Ga7PAs6 (space group I-4m2) was studied in PBEsol, where its conventional cell volume (Z = 2) equals 623.6 Å³. Within r2SCAN, CaMgRh2O5 (space group C2/m, monoclinic) is found to have a conventional cell volume of 768.2 Å³ and a number of formula units Z of 8. Within AM05, GeSiCSn (space group R3m) is found to have a conventional cell volume (hexagonal axes, 12 atoms) of 220.7 Å³ and a volume per atom of 18.39 Å³. Within PET-OMat-S+D3(BJ) (machine-learned potential), columbite titanium(IV) oxide is found to have a conventional cell volume (12 atoms) of 123.8 Å³. Within r2SCAN, HfZn2Ge2 (space group Cmcm) is found to have a conventional cell volume (Z = 4) of 326.2 Å³ and a volume per atom of 16.31 Å³. Within PBEsol, In2AsSb (space group I-42d, tetragonal) is found to have a conventional cell volume of 500.1 Å³, a number of formula units Z of 4 and a volume per atom of 31.26 Å³. Ba4Pd (space group Pm-3m) was studied in r2SCAN, where its conventional cell volume (Z = 1) equals 266.8 Å³ and its volume per atom equals 53.37 Å³. Within r2SCAN, LiCo3Ni4H2 (space group P-3m1, trigonal) is found to have a conventional cell volume of 89.60 Å³, a number of formula units Z of 1 and a volume per atom of 8.960 Å³.